Formula	Space group	Theory	Remark	Result
AgCuZrTe3	C2/m	r2SCAN+SOC	The undoped crystal's own electrons and holes change the coefficient by 10 μV/K or more up to 10¹⁸ per cm³ at 300 K, up to 10¹⁹ at 600 K and up to 10²⁰ at 900 K, and the second set's often at heavier doping and lower temperature too. Those values hang on the gap, and on giving electrons and holes the same relaxation time. r2SCAN usually makes a gap too narrow. HSE06 gives these bands a gap of 0.54 eV	S (undoped, τ ∝ 1/DOS, 300 K) 420 μV K⁻¹; S (undoped, τ ∝ 1/DOS, 600 K) 194 μV K⁻¹; S (undoped, τ ∝ 1/DOS, 900 K) 113 μV K⁻¹
CuPt-ordered In2AsP	R3m	r2SCAN+SOC	The undoped crystal's own electrons and holes change the coefficient by 10 μV/K or more up to 10¹⁸ per cm³ at 600 K and up to 10¹⁹ at 900 K, and the second set's often at heavier doping and lower temperature too. Those values, of which some even have their sign reversed, hang on the gap, and on giving electrons and holes the same relaxation time. r2SCAN usually makes a gap too narrow. HSE06 gives these bands a gap of 0.74 eV	S (undoped, τ ∝ 1/DOS, 300 K) -758 μV K⁻¹; S (undoped, τ ∝ 1/DOS, 600 K) -362 μV K⁻¹; S (undoped, τ ∝ 1/DOS, 900 K) -230 μV K⁻¹
Cu2CdO4	I41/a	r2SCAN+SOC	The undoped crystal's own electrons and holes change the coefficient by 10 μV/K or more up to 10¹⁹ per cm³ at 600 K and up to 10²⁰ at 900 K, and the second set's often at heavier doping and lower temperature too. Those values, of which some even have their sign reversed, hang on the gap, and on giving electrons and holes the same relaxation time. r2SCAN usually makes a gap too narrow. HSE06 gives these bands a gap of 1.76 eV	S (undoped, τ ∝ 1/DOS, 300 K) -459 μV K⁻¹; S (undoped, τ ∝ 1/DOS, 600 K) -411 μV K⁻¹; S (undoped, τ ∝ 1/DOS, 900 K) -341 μV K⁻¹
Li3SmBi2	P-3m1	r2SCAN+SOC	The undoped crystal's own electrons and holes change the coefficient by 10 μV/K or more up to 10²⁰ per cm³ at 300 K, up to 10²⁰ at 600 K and up to 10²⁰ at 900 K, and the second set's often at heavier doping and lower temperature too. Those values, of which some even have their sign reversed, hang on the overlap, and on giving electrons and holes the same relaxation time. r2SCAN can close a real gap. In the DFT code and without spin-orbit coupling, HSE06 gives these bands no gap	S (undoped, τ ∝ 1/DOS, 300 K) 23 μV K⁻¹; S (undoped, τ ∝ 1/DOS, 600 K) 49 μV K⁻¹; S (undoped, τ ∝ 1/DOS, 900 K) 56 μV K⁻¹
PbS2 (lead disulfide)	I4/mcm	HSE06+SOC	-	S (undoped, τ ∝ 1/DOS, 300 K) 320 μV K⁻¹; S (undoped, τ ∝ 1/DOS, 600 K) 186 μV K⁻¹; S (undoped, τ ∝ 1/DOS, 900 K) 139 μV K⁻¹
CuGa2AsSe2	I-4m2	r2SCAN+SOC	The undoped crystal's own electrons and holes change the coefficient by 10 μV/K or more up to 10¹⁸ per cm³ at 300 K, up to 10¹⁹ at 600 K and up to 10²⁰ at 900 K, and the second set's often at heavier doping and lower temperature too. Those values, of which some even have their sign reversed, hang on the gap, and on giving electrons and holes the same relaxation time. r2SCAN usually makes a gap too narrow. HSE06 gives these bands a gap of 0.82 eV	S (undoped, τ ∝ 1/DOS, 300 K) -232 μV K⁻¹; S (undoped, τ ∝ 1/DOS, 600 K) -111 μV K⁻¹; S (undoped, τ ∝ 1/DOS, 900 K) -76 μV K⁻¹
InAlSe2	I4/mcm	HSE06+SOC	-	S (undoped, τ ∝ 1/DOS, 300 K) -19 μV K⁻¹; S (undoped, τ ∝ 1/DOS, 600 K) -55 μV K⁻¹; S (undoped, τ ∝ 1/DOS, 900 K) -74 μV K⁻¹
MgCdSn2As4	I-4	r2SCAN+SOC	The undoped crystal's own electrons and holes change the coefficient by 10 μV/K or more up to 10¹⁸ per cm³ at 600 K and up to 10¹⁹ at 900 K, and the second set's often at heavier doping and lower temperature too. Those values, of which some even have their sign reversed, hang on the gap, and on giving electrons and holes the same relaxation time. r2SCAN usually makes a gap too narrow. HSE06 gives these bands a gap of 0.80 eV	S (undoped, τ ∝ 1/DOS, 300 K) -815 μV K⁻¹; S (undoped, τ ∝ 1/DOS, 600 K) -389 μV K⁻¹; S (undoped, τ ∝ 1/DOS, 900 K) -246 μV K⁻¹
AgBSe2	C2/c	r2SCAN+SOC	-	S (undoped, τ ∝ 1/DOS, 900 K) 283 μV K⁻¹
Ag4Hg3Sn2Se9	P1	HSE06+SOC	-	S (undoped, τ ∝ 1/DOS, 600 K) -798 μV K⁻¹; S (undoped, τ ∝ 1/DOS, 900 K) -525 μV K⁻¹
PtSnS4	P2/m	HSE06+SOC	-	S (undoped, τ ∝ 1/DOS, 900 K) 130 μV K⁻¹
PtSiSb	Pbca	r2SCAN+SOC	The undoped crystal's own electrons and holes change the coefficient by 10 μV/K or more up to 10¹⁸ per cm³ at 300 K, up to 10¹⁹ at 600 K and up to 10²⁰ at 900 K, and the second set's often at heavier doping and lower temperature too. Those values hang on the gap, and on giving electrons and holes the same relaxation time. HSE06 gives these bands a gap of 0.40 eV	S (undoped, τ ∝ 1/DOS, 300 K) 241 μV K⁻¹; S (undoped, τ ∝ 1/DOS, 600 K) 52 μV K⁻¹; S (undoped, τ ∝ 1/DOS, 900 K) 7 μV K⁻¹
BaZnBi2	I4/mmm	r2SCAN+SOC	The undoped crystal's own electrons and holes change the coefficient by 10 μV/K or more up to 10²⁰ per cm³ at 300 K, up to 10²¹ at 600 K and up to 10²¹ at 900 K, and the second set's often at heavier doping and lower temperature too. Those values, of which some even have their sign reversed, hang on the overlap, and on giving electrons and holes the same relaxation time. r2SCAN can close a real gap. HSE06 gives these bands no gap	S (undoped, τ ∝ 1/DOS, 300 K) 56 μV K⁻¹; S (undoped, τ ∝ 1/DOS, 600 K) 5 μV K⁻¹; S (undoped, τ ∝ 1/DOS, 900 K) -30 μV K⁻¹
In2Te3 (indium sesquitelluride)	Cc	HSE06+SOC	-	S (undoped, τ ∝ 1/DOS, 600 K) -832 μV K⁻¹; S (undoped, τ ∝ 1/DOS, 900 K) -553 μV K⁻¹
Bi2ZnPdO6	R3	r2SCAN+SOC	The undoped crystal's own electrons and holes change the coefficient by 10 μV/K or more up to 10¹⁸ per cm³ at 600 K and up to 10¹⁹ at 900 K, and the second set's often at heavier doping and lower temperature too. Those values, of which some even have their sign reversed, hang on the gap, and on giving electrons and holes the same relaxation time. r2SCAN usually makes a gap too narrow. HSE06 gives these bands a gap of 1.74 eV	S (undoped, τ ∝ 1/DOS, 600 K) -770 μV K⁻¹; S (undoped, τ ∝ 1/DOS, 900 K) -526 μV K⁻¹
Sr2Zn2O2TeS	P3m1	r2SCAN+SOC	The undoped crystal's own electrons and holes change the coefficient by 10 μV/K or more up to 10¹⁸ per cm³ at 900 K, and the second set's often at heavier doping and lower temperature too. Those values hang on the gap, and on giving electrons and holes the same relaxation time. r2SCAN usually makes a gap too narrow. HSE06 gives these bands a gap of 1.30 eV	S (undoped, τ ∝ 1/DOS, 600 K) -360 μV K⁻¹; S (undoped, τ ∝ 1/DOS, 900 K) -238 μV K⁻¹